Calculations on the hexagonal BN(0001)/K₂PdCl₆(111) interface with r2SCAN+rVV10 yield a W_sep of 0.290 J/m2, a smallest cross-interface atomic separation of 3.31 Å and an interfacial dipole energy of -0.227 eV.

With r2SCAN+rVV10, we obtain for the Pt₂Te₃(0001)/BeTe(110) interface (remark: this method failed a lab check: work of separation) a W_sep of 0.205 J/m2.

Calculations on the RbHoS₂(0001)/Pd₃P₂S₈(0001) interface with r2SCAN+rVV10 yield a W_sep of 0.385 J/m2, a smallest cross-interface atomic separation of 3.33 Å and an interfacial dipole energy of -3.38 eV.

With r2SCAN+rVV10, we obtain for the AlN(10-10)/MgSiAs₂(100) interface a W_sep of 1.74 J/m2, a smallest cross-interface atomic separation of 1.81 Å and an interfacial dipole energy of -0.381 eV.

With r2SCAN+rVV10, we obtain for the SrF₂(111)/Sc₂O₂S(0001) interface a W_sep of 0.49 J/m2, a smallest cross-interface atomic separation of 2.06 Å and an interfacial dipole energy of -0.93 eV.

Calculations on the PtIn₂(111)/Ni₃S₂(10-11) interface, fit 3 with r2SCAN+rVV10 yield a W_sep of 1.46 J/m2, a smallest cross-interface atomic separation of 2.54 Å and a contact potential difference (CPD) of -0.529 eV.

With r2SCAN+rVV10, we obtain for the monoclinic MoO₂(010)/AlP(110) interface (remark: this method failed a lab check: work of separation) a W_sep of 1.45 J/m2.

Calculations on the Nb(110)/Pd(111) interface with r2SCAN+rVV10 yield a W_sep of 5.15 J/m2, a smallest cross-interface atomic separation of 2.44 Å and a contact potential difference (CPD) of -0.67 eV.

With r2SCAN+rVV10, we obtain for P-3m1 La2O3(0001) on Pm-3m CsPbF3(100) a W_sep of 0.620 J/m2, a smallest cross-interface atomic separation of 2.22 Å and an interfacial dipole energy of 0.238 eV.

Calculations on P312 SrGeTeO6(11-22) on Fm-3m Mg2Si(111) with r2SCAN+rVV10 yield a W_sep of 1.91 J/m2, a smallest cross-interface atomic separation of 1.79 Å and an interfacial dipole energy of 1.53 eV.

With r2SCAN+rVV10, we obtain for P6/mmm YCu5(0001) on P-6m2 WC(11-20) a W_sep of 3.79 J/m2, a smallest cross-interface atomic separation of 2.18 Å and a contact potential difference (CPD) of -0.698 eV.

With r2SCAN+rVV10, we obtain for the Co(0001)–AlF₃(10−10) (rhombohedral trifluoride structure) interface (remark: this method failed a lab check: a work of adhesion's change between two substrates) a W_sep of 0.26 J/m2, a work of adhesion (limited to the metal's work of cohesion) of 0.26 J/m2 and a wetting angle of 154 °.

With r2SCAN+rVV10, we obtain for Pm-3m ScAl3(100) on Fd-3m PrPt2(100) a W_sep of 3.28 J/m2, a smallest cross-interface atomic separation of 2.43 Å and a contact potential difference (CPD) of 0.20 eV.

Calculations on the Rb₂PtS₂(001)/orthorhombic CsPbBr₃(010) interface with r2SCAN+rVV10 yield a W_sep of 0.530 J/m2, a smallest cross-interface atomic separation of 2.77 Å and an interfacial dipole energy of -3.43 eV.

Calculations on the Ag₂F(10-10)/ZnIn₂Se₄(100) interface with r2SCAN+rVV10 (remark: this method failed a lab check: work of separation) yield a W_sep of 0.895 J/m2.

With r2SCAN+rVV10, we obtain for R-3m Bi2Te2Se(0001) on Pmn21 Ag3AsS4(010) a W_sep of 0.28 J/m2, a smallest cross-interface atomic separation of 3.17 Å and an interfacial dipole energy of -0.35 eV.